Compound, Symmetry, Case, Theory, Remark, Result
monoclinic TlPaCl6, "C2/m, #12", -, HSE06 hybrid DFT, -, theoretical least direct gap 3.95 eV; theoretical band gap with spin-orbit coupling 3.69 eV; theoretical least direct gap with spin-orbit coupling 3.69 eV
Pd4Au5Zn, P4/mmm, -, r2SCAN meta-GGA, -, interband ε2 (0.5 eV) 46; interband ε2 (0.75 eV) 41; interband ε2 (1 eV) 38; interband ε2 (1.25 eV) 27; interband ε2 (1.5 eV) 21; interband ε2 (2 eV) 14
tetragonal GeSiC2, "P-4m2, #115", at 10 GPa, DFT-LDA, -, theoretical band gap 1.4 eV
SrBi2SnO6, R3, -, r2SCAN meta-GGA, elastically unstable, elastic constant (C15) -24.9 GPa
monoclinic Ca2BiF, "P21/c, #14", p-type conduction, r2SCAN+SOC, "The undoped crystal's own electrons and holes change the coefficient by 10 μV/K or more up to 10¹⁸ per cm³ at 900 K, and the second set's often at heavier doping and lower temperature too. Those values hang on the gap, and on giving electrons and holes the same relaxation time. r2SCAN usually makes a gap too narrow", highest power factor over relaxation time (300 K) 5.1 ×10¹⁰ W/(m K² s); highest power factor over relaxation time (600 K) 11 ×10¹⁰ W/(m K² s); highest power factor over relaxation time (900 K) 21 ×10¹⁰ W/(m K² s)
Zr3Fe20B6, Fm-3m, -, r2SCAN meta-GGA, -, nearest neighbours (Fe–B) 2.16 Å; nearest neighbours (Zr–Fe) 2.60 Å
triclinic CsTlCo2Cl8, "P-1, #2", -, r2SCAN+U+rVV10, -, energy above hull 169 meV/atom; density 3.46 g/cm³; formation energy with spin-orbit coupling -1.053 eV/atom
trigonal TlMgBiBr6, "P312, #149", -, HLE17, doubtful, mean electron mass 1.22 m_e
monoclinic Sc8PdAu2, "C2/m, #12", -, r2SCAN meta-GGA, -, resistivity times mean free path along worst axis 104 ×10⁻¹⁶ Ω m²
triclinic C17H16Cl3N3O, "P-1, #2", -, r2SCAN+rVV10, -, "electrons per atom (filled shells, N 2p) 3.2; band centre from the valence band top (filled shells, N 2p) -4.96 eV; electrons per atom (filled shells, Cl 3p) 5.1; band centre from the valence band top (filled shells, Cl 3p) -3.56 eV"
orthorhombic Rb2CuBrCl3, "Aea2, #41", -, r2SCAN+U+rVV10, -, Curie temperature 19 K; mean field temperature 44 K; Curie Weiss temperature 44 K; magnon bandwidth 46 meV
monoclinic Mg3HfTi2N6, "C2/m, #12", -, r2SCAN meta-GGA, doubtful, mean electron mass 0.44 m_e
orthorhombic Sc2Ni2Cu, "Immm, #71", -, r2SCAN meta-GGA, -, shear modulus 34.2 GPa; Young's modulus 93.8 GPa; Poisson ratio 0.37; density 5.91 g/cm³; hydrostatic bulk modulus 121 GPa; universal anisotropy index 1.0
BaPd, P63/mmc, (10-12) surface, r2SCAN meta-GGA, -, work function 2.4 eV
Be4Si2O7(OH)2, Cmc21, -, HSEsol, -, energy of formation -2.7 eV/atom
orthorhombic LuMoN3, "Cmcm, #63", -, r2SCAN meta-GGA, -, mean electron mass 0.84 m_e
orthorhombic PdCu5Ga2, "Pbam, #55", -, r2SCAN meta-GGA, -, net moment 0.0 μB/atom
hexagonal K6Na3AlSb4, "P63/mmc, #194", "(10-10) facet, terminated by 2 Sb over 2 K", r2SCAN+rVV10, -, filled surface states above valence top 0.62 eV; empty surface states below conduction bottom 0.50 eV; tensile surface stress averaged over directions -0.1 N/m
rhombohedral LaPdCuAl, "R3m, #160", -, r2SCAN meta-GGA, -, energy of formation -0.6 eV/atom
monoclinic HfSnGe2O8, "C2/m, #12", -, DFT (PBEsol), -, transverse speed of sound in a polycrystal 3.887 km/s; elastic Debye temperature 582.6 K
tetragonal Ba2Zn4In3Ga, "P-4m2, #115", -, r2SCAN meta-GGA, "metallic, and in good metals electrons carry most of the heat", bulk over shear modulus 2.09; longitudinal sound speed 3.47 km/s; transverse sound speed 1.88 km/s; mean sound speed 2.10 km/s; Debye temperature 214 K; minimum lattice thermal conductivity 0.47 W/(m K)
monoclinic Sr3Co2O6, "C2/c, #15", -, r2SCAN+U, -, theoretical band gap 1.6 eV
tetragonal MgZrSb, "P4/nmm, #129", spin-orbit: if heavy, "the bands' velocities (r2SCAN, with PBEsol's spin-orbit correction)", -, "plasma energy in r2SCAN, with any correction for spin-orbit coupling 2.96 eV"
monoclinic La2TiVO6, "P21/c, #14", "(010) facet, terminated by O over O and La, from the bulk band edges", r2SCAN+U, -, surface electron affinity 2.5 eV
monoclinic GeMoO4, "C2/m, #12", temperature: 300, Boltzmann equation in r2SCAN, without scattering by electrons, mean lattice thermal conductivity at 300 K by the Boltzmann equation in r2SCAN 30.66 W/(m K); lattice thermal conductivity in its worst direction at 300 K by the Boltzmann equation in r2SCAN 25.31 W/(m K); ratio of the best direction's lattice thermal conductivity to the worst's at 300 K by the Boltzmann equation in r2SCAN 1.39
monoclinic CaBi2O4, "C2/m, #12", -, r2SCAN+rVV10 and r2SCAN, -, electron Frohlich coupling 2.05; electron polaron binding 111 meV; electron polaron mass 0.77 m_e; hole Frohlich coupling 5.07; hole polaron binding 288 meV; mean longitudinal polar phonon 52 meV
rhombohedral Ti2V3Rh, "R-3m, #166", -, r2SCAN meta-GGA, -, elastic constant C33 306.5 GPa; elastic constant C44 84.74 GPa; Poisson's ratio (Hill average) 0.325; longitudinal speed of sound in a polycrystal 6.560 km/s; transverse speed of sound in a polycrystal 3.343 km/s; elastic Debye temperature 454.5 K
cubic Gd4IrCd, "F-43m, #216", -, r2SCAN meta-GGA, -, nearest neighbours (Gd–Ir) 2.82 Å; nearest neighbours (Cd–Cd) 3.09 Å; nearest neighbours (Gd–Cd) 3.32 Å
hexagonal ErMn2, "P63/mmc, #194", -, r2SCAN meta-GGA, -, absorption of a small sphere in water (400 to 700 nm) 19 μm²/μm³; absorption of a small sphere in water (700 to 1350 nm) 5.3 μm²/μm³
Sc2InN, P63/mmc, -, r2SCAN meta-GGA, -, density 5.30 g/cm³; energy above competing phases 40 meV/atom; cohesive energy 5.14 eV/atom; states at Fermi level 0.54 per eV per atom
tetragonal ZnMg4S2Se3, "I-4m2, #119", -, SevenNet-l3i5 (machine-learned potential), -, energy of formation -1.2 eV/atom
monoclinic Ag2ZnGeSeS3, "Cm, #8", -, a search for surface states (r2SCAN+rVV10), may differ on a face or cut of like energy, theoretical semilocal surface band gap 0.76 eV